Computed values

compound & space group & functional & remark & result & experiment \\
\hline
NaTaBr$_6$ & C2/m & PET-OMat-S+D3(BJ) (machine-learned potential) & - & lowest Γ-point phonon frequency excluding acoustic modes (imaginary reported as negative) 29.83 cm-1 & - \\
Gd$_2$OSe$_2$ & Pnma & r2SCAN & - & number of electrons in occupied 5d states per Gd atom 1.5; mean energy of the filled gadolinium 5d states measured from the valence band edge -2.86 eV; number of electrons in occupied 4f states per Gd atom 7.1; mean energy of the filled gadolinium 4f states measured from the valence band edge -4.27 eV; number of electrons in occupied 2p states per O atom 4.8; mean energy of the filled oxygen 2p states measured from the valence band edge -3.39 eV & - \\
Pb3Zn2Se2Te3 & R3m & HSE06 & - & calculated band-gap energy 0.6 eV & - \\
EuCu2Al & R-3m & PBEsol & doubtful & average DOS within approximately ±0.2 eV of the Fermi level 1.243 states/eV per atom & - \\
BaAt$_3$ & P2$_1$/m & r²SCAN+rVV10 & - & E$_f$ -1.4 eV per atom & - \\
Sc5FePo6 & P-31m & r2SCAN & not the ground state & E$_f$ -0.8 eV per atom & - \\
Nb$_2$Zn$_3$Al$_3$ & Pmmm & r2SCAN & - & number of electrons in occupied 4d states per Nb atom 5.0; centroid of the occupied Nb 4d PDOS (E$_F$ = 0) -2.65 eV; number of electrons in occupied 3d states per Zn atom 9.9; centroid of the occupied Zn 3d PDOS (E$_F$ = 0) -7.98 eV; number of electrons in occupied 3p states per Al atom 2.5; centroid of the occupied Al 3p PDOS (E$_F$ = 0) -4.21 eV & - \\
delafossite CuGaO$_2$ & - & r²SCAN+rVV10 & - & mass density 6.36 g/cm^3; energy relative to competing phases -10 meV atom⁻¹; atomisation energy per atom 4.77 eV per atom & density = 6.034 g/cm³ (X-ray) \\
WPtGe & Pnma & PET-OMat-S (machine-learned potential) & - & average volume per atom 16 Å³ per atom & - \\
Zr4Ta17Mn16 & I4/mmm & r2SCAN & - & magnetic moment 0.0 Bohr magnetons per atom & - \\
Sc$_3$Ni$_2$Al & Fd$\bar{3}$m & r2SCAN & - & avg. Bader charge (Sc) 1.23 e; avg. Bader charge (Ni) -2.00 e; avg. Bader charge (Al) 0.99 e & - \\
RbHg(HF$_2$)F$_4$ & P$\bar{1}$ & r2SCAN & - & number of electrons in occupied 2p states per F atom 5.6; mean energy of the filled fluorine 2p states measured from the valence band edge -1.88 eV & - \\